Calculated properties

When B4 N3 Sb1 [Pmm2] is calculated with GGA-PBEsol, the conventional cell volume (8 atoms) is 67.34 Å³ and the volume per atom is 8.418 Å³. We ran GGA-PBEsol on Ge2 Nb1 O6 Zr1 [Pmm2] and found that its cell volume is 134.3 Å³ and its number of atoms in the cell is 10. We ran GFN1-xTB (tight binding) on In5P2As3 [Cm] and found that its unit cell volume is 548.2 Å³ and its number of formula units Z is 2. We ran WC on Sr2OBr2 [Ibam] and found that its cell volume V is 533.1 Å³ and its number of formula units Z is 4. We ran GGA-PBEsol on B1 Be1 Li1 O3 [P-1] and found that its cell volume V is 101.6 Å³ and its number of atoms in the cell is 12. When Cr1 F6 Fe1 Li1 [C2/c] is calculated with PBE+U, the unit cell volume (36 atoms) is 412.6 Å³ and the volume per atom is 11.46 Å³. We ran LDA on FeCu [P4/mmm] and found that its cell volume V (2 atoms) is 21.72 Å³ and its volume per atom is 10.86 Å³. When Al1 Mo1 [Cm] is calculated with BEEF-vdW, the unit cell volume (12 atoms) is 185.5 Å³. We ran r²SCAN-L on Al1 Pt5 [P-62m] and found that its volume of the unit cell is 92.28 Å³ and its number of atoms in the cell is 6. We ran LDA on SnSiO4 [C2] and found that its conventional cell volume is 415.1 Å³ and its number of formula units Z is 4. We ran PBE+D3 on tin(IV) sulfide (SnS₂) [Fd-3m] and found that its unit cell volume is 1150 Å³ and its number of formula units Z is 16. When Ge1 Nb1 Pd1 [P6₃mc] is calculated with r²SCAN, the unit cell volume (Z = 2) is 95.98 Å³ and the volume per atom is 16.00 Å³. When Ge4 Hf1 Ta1 [C2/m] is calculated with PET-OMat-S (machine-learned potential), the unit cell volume is 208.7 Å³ and the number of formula units Z is 2. When Ba5 O1 S4 [I4] is calculated with r²SCAN, the unit cell volume is 620.2 Å³ and the number of atoms in the cell is 20. When In1 La3 Pt8 [R3m] is calculated with r²SCAN, the unit-cell volume (hexagonal axes) is 704.9 Å³, the number of formula units Z is 3 and the volume per atom is 19.58 Å³. We ran TPSS on Bi1 O6 Sr2 Ta1 [Fm-3m] and found that its unit cell volume (Z = 4) is 626.7 Å³ and its volume per atom is 15.67 Å³.